Simulation summary

Formula, Symmetry, Method, Result
tetragonal LaRh2SnP, P4/nmm, r2SCAN, real relative permittivity (n² − k²) at 633 nm 1.2; imaginary dielectric function ε2(633 nm) 14
WMn2Ga, Fm-3m, r2SCAN, lowest optical phonon frequency at Γ (imaginary shown as negative) 154.1 cm-1